Computed values

When Pd3In (Pm-3m) (-1% uniaxial strain along [001]) is calculated with PET-OMAD-S (machine-learned potential), the lowest zone-center optical phonon frequency (negative if imaginary) is 118.2 1/cm.